DFT results

At the r2SCAN+rVV10 shifted to the HSE06 gap level, Gd4Po3S4 in C2/m shows a refractive index at long wavelengths of 3.03, an electronic permittivity of 9.18, a refractive index at 589 nm of 3.49, a birefringence at long wavelengths of 0.677, a birefringence at 589 nm of 1.261 and an onset of direct absorption at 1 per μm of 1.66 eV.
According to r2SCAN+rVV10 shifted to the HSE06 gap, the potassium platinum telluride K2PtTe2 in Immm has a refractive index at long wavelengths of 2.57, an electronic permittivity of 6.62, a refractive index at 589 nm of 2.99, a birefringence at long wavelengths of 0.856, a birefringence at 589 nm of 1.351 and an onset of direct absorption at 1 per μm of 2.46 eV.
At the r2SCAN+rVV10 shifted to the HSE06 gap level, C16H12Cl2HgN4O2 in P-1 shows a refractive index at long wavelengths of 1.92, an electronic permittivity of 3.69, a refractive index at 589 nm of 2.01, a birefringence at long wavelengths of 0.583, a birefringence at 589 nm of 0.722 and a Abbe number of 12.
At the r2SCAN+U+rVV10 shifted to the HSE06 gap level, NiK2I2Br2 in Fmmm shows a refractive index at long wavelengths of 1.86, an electronic permittivity of 3.47, a refractive index at 589 nm of 1.97, a birefringence at long wavelengths of 0.259, a birefringence at 589 nm of 0.395 and an onset of direct absorption at 1 per μm of 2.59 eV.